First-principles data

compound, space group, case, method, remark, swap energy ΔE_swap for two nearby atoms [eV]
MgGeAs2, I-42d, "paired Ge-on-Mg and Mg-on-Ge antisites, charge: 0", r2SCAN, -, 1.23
Ti8Mo2Ir, C2/m, "paired Mo-on-Ti and Ti-on-Mo antisites, charge: 0", r2SCAN, -, -0.07
MoFe2B4, Immm, "paired Fe-on-Mo and Mo-on-Fe antisites, charge: 0", r2SCAN, -, 1.43
CuGa3P2Se2, P-4m2, "paired Cu-on-Ga and Ga-on-Cu antisites, charge: 0", r2SCAN, -, 0.53
ScPdGa, Pnma, "paired Ga-on-Pd and Pd-on-Ga antisites, charge: 0", r2SCAN, -, 0.88
La2Si2O7, P1, "paired La-on-Si and Si-on-La antisites, charge: 0", r2SCAN, "ends as another defect, in which an exchanged atom lies far from the site that it was given", 3.82
Y2O2(CN2), P-3m1, "N and O on each other's sites, charge: 0", r2SCAN, -, 3.19